Simulation summary

DFT (PBEsol) predicts that Cd₃SeTe₂ (P3̄m1) has a unit cell volume of 151.4 Å³ and a number of atoms in the cell of 6.

r2SCAN meta-GGA predicts that ordered Si₀.₅Sn₀.₅ (P3m1) has a unit cell volume of 543.3 Å³ and a number of atoms in the cell of 20.

r²SCANh gives Bi8Zr3Ti5O28 (P1) a volume of the conventional unit cell of 598.8 Å³, a number of atoms in the cell of 44 and a volume per atom of 13.61 Å³.

r²SCAN+rVV10 predicts that PtHf₃Se₇Te (P3m1) has a volume of the unit cell (Z = 1) of 302.5 Å³ and a volume per atom of 25.21 Å³.

r2SCAN meta-GGA predicts that CaLi₂P₂ (I4/mmm) has a volume of the unit cell of 171.6 Å³ and a number of formula units Z of 2.

HSE06 hybrid DFT predicts that defect chalcopyrite In₂ZnSe₄ has a unit cell volume (14 atoms) of 388.5 Å³.

DFT-LDA gives MnP-type NiSi (Pnma) a volume of the unit cell (Z = 4) of 92.52 Å³.

r²SCAN+rVV10 predicts that Pt₅Mn (C2/m) (remark: not the ground state) has a cell volume V of 179.6 Å³ and a number of atoms in the cell of 12.

EAM (force field) predicts that Pd₃W (I4/mmm) has a unit-cell volume (Z = 2) of 125.9 Å³.

SevenNet-0 (machine-learned potential) predicts that Zr₂CN (R3̄m) has a volume of the unit cell (hexagonal axes) of 152.9 Å³ and a number of atoms in the cell of 12.

r2SCAN meta-GGA gives Co₃TaTi₄ (P4/mmm) a cell volume V of 112.1 Å³ and a number of formula units Z of 1.

r2SCAN meta-GGA predicts that Pd2CuSn (P4/mmm) has a conventional cell volume of 61.39 Å³ and a number of atoms in the cell of 4.